First-principles data

Q: What does r2SCAN give for intermetallic Y$_{3}$Pd$_{3}$In$_{2}$Sn in Amm2?
A: The bulk resistivity times mean free path along the axis where the product is largest is 35.2 ×10⁻¹⁶ Ω m².

Q: What does r2SCAN give for zirconium oxide (Zr$_{2}$O) in P$\bar{3}$1m?
A: The bulk resistivity times mean free path along the axis where the product is largest is 43.6 ×10⁻¹⁶ Ω m².

Task: estimate the r2SCAN result for intermetallic TaPt$_{6}$In in P4/mmm.
Answer: bulk resistivity times mean free path along the axis where the product is largest 69.9 ×10⁻¹⁶ Ω m²

Task: estimate the r2SCAN result for Sc2Ru2Al in Immm.
Answer: bulk resistivity times mean free path along the axis where the product is largest 16.7 ×10⁻¹⁶ Ω m²